First-principles data

We ran MACE-MPA-0 (machine-learned potential) on Zn8PdPt in P4/m and found that its unit cell volume is 144.3 Å³ and its number of formula units Z is 1.
We ran DFT-PBEsol on HfZr2NbN4 in Pmm2 and found that its unit cell volume (8 atoms) is 90.65 Å³.
We ran DFT-r2SCAN on ScRuSb in Pnma and found that its unit cell volume (Z = 4) is 229.7 Å³ and its volume per atom is 19.14 Å³.
When La2AgZn in Pm is calculated with BEEF-vdW, the unit cell volume is 114.3 Å³, the number of atoms in the cell is 4 and the volume per atom is 28.58 Å³.
When spinel CdCr2Se4 in Fd-3m is calculated with PBE+U, the unit cell volume is 1313 Å³, the number of atoms in the cell is 56 and the volume per atom is 23.44 Å³.
When KCuRh2Se4 in R3m is calculated with r2SCAN+rVV10, the unit cell volume (hexagonal axes, 24 atoms) is 492.2 Å³.
When Heusler Ni2VGa is calculated with DFT-PBE, the unit cell volume is 195.8 Å³, the number of formula units Z is 4 and the volume per atom is 12.24 Å³.
We ran DFT (LDA) on InN in P42/mnm and found that its unit cell volume is 128.4 Å³, its number of atoms in the cell is 8 and its volume per atom is 16.05 Å³.
When In2Ga2N3As in Pm is calculated with PET-OMAD-S (machine-learned potential), the unit cell volume is 125.9 Å³ and the number of atoms in the cell is 8.
When Ag2S3 in R-3m is calculated with DFT (LDA), the unit cell volume (hexagonal axes, Z = 3) is 252.8 Å³.
When tetragonal CsO2 in I4/mmm is calculated with PBE+D3, the unit cell volume (Z = 2) is 151.6 Å³.
When Sn2SiGe3 in P3m1 is calculated with DFT-r2SCAN, the unit cell volume is 314.8 Å³ and the number of formula units Z is 2.
We ran HSE06+D3 on C3H3S2I in P-1 and found that its unit cell volume (18 atoms) is 299.5 Å³.
We ran DFT-PBEsol on MoMnCoZn in F-43m and found that its unit cell volume is 193.8 Å³ and its number of formula units Z is 4.
When Cd3Te2S in Fdd2 is calculated with r2SCAN+rVV10, the unit cell volume (Z = 16) is 2980 Å³.
We ran MACE-MPA-0 (machine-learned potential) on Ti3Pt4 in I4/mmm and found that its unit cell volume is 223.9 Å³ and its number of formula units Z is 2.
We ran DFT-r2SCAN on Na2BeO2 (sodium beryllate) in Ibam and found that its unit cell volume is 202.2 Å³ and its number of atoms in the cell is 20.
When La5Sn2Bi2 in Cmce is calculated with DFT-PBEsol, the unit cell volume (Z = 4) is 1178 Å³ and the volume per atom is 32.73 Å³.
When B2 ruthenium aluminide in Pm-3m is calculated with DFT-PBE, the unit cell volume is 27.32 Å³ and the number of atoms in the cell is 2.
When TaNbW3 in I4mm is calculated with r2SCAN+rVV10, the unit cell volume is 165.0 Å³, the number of atoms in the cell is 10 and the volume per atom is 16.50 Å³.
We ran PET-OMAD-S+D3(BJ) (machine-learned potential) on chalcopyrite silver gallium telluride and found that its unit cell volume is 461.8 Å³, its number of atoms in the cell is 16 and its volume per atom is 28.86 Å³.
When CsCl-type tin antimonide is calculated with DFT-r2SCAN, the unit cell volume (2 atoms) is 53.89 Å³ and the volume per atom is 26.95 Å³.
We ran HSE06+D3 on NaLi2SF in P4/mmm and found that its unit cell volume (Z = 1) is 62.55 Å³ and its volume per atom is 12.51 Å³.
We ran r2SCAN+rVV10 on K2GdF5 in Cmcm and found that its unit cell volume is 545.9 Å³ and its number of formula units Z is 4.
We ran DFT-r2SCAN on Ba2HfZrO6 in P4/mmm and found that its unit cell volume is 146.6 Å³ and its number of formula units Z is 1.
We ran PW91 on RhAl2 in P4/mmm and found that its unit cell volume (3 atoms) is 51.06 Å³.
We ran r2SCAN+rVV10 on NaTlCuCl6 in C2 and found that its unit cell volume (Z = 2) is 435.4 Å³.
We ran DFT-PBEsol on PdAg2Cd in I4/mmm and found that its unit cell volume (Z = 2) is 132.7 Å³ and its volume per atom is 16.59 Å³.
When Cs2Au2ZnAs2 in C2/m is calculated with DFT-r2SCAN, the unit cell volume is 531.0 Å³ and the number of atoms in the cell is 14.
When Sr2TcO4 in I4/mmm is calculated with SevenNet-l3i5 (machine-learned potential), the unit cell volume is 197.7 Å³ and the number of formula units Z is 2.
When TiMoCu in P4/nmm is calculated with PET-OMat-S (machine-learned potential), the unit cell volume is 87.98 Å³ and the number of atoms in the cell is 6.
We ran DFT-r2SCAN on B2 ScAg in Pm-3m and found that its unit cell volume (Z = 1) is 39.94 Å³.